TiMoReS6 [No. 8], [100] axis strained uniaxially by +1.2%
functional: r2SCAN+D3(BJ)
largest Mo–ligand distance in the first coordination shell: 2.400 Å
strain averaged over the two transverse directions: -0.292 %